Within r²SCAN, Cr3Ga [Pm-3n] is found to have a conventional cell volume (Z = 2) of 93.81 Å³ and a volume per atom of 11.73 Å³.
Ba2PBr [R-3m] was studied in PBEsol+D3(BJ), where its conventional cell volume (hexagonal axes) equals 408.7 Å³ and its number of atoms in the cell equals 12.
Within GGA-PBEsol, HfPtGe [Pnma] is found to have a conventional cell volume (12 atoms) of 198.8 Å³.
Within RPBE, gallium antimonide [P4/mmm] is found to have a conventional cell volume (Z = 1) of 49.85 Å³ and a volume per atom of 24.92 Å³.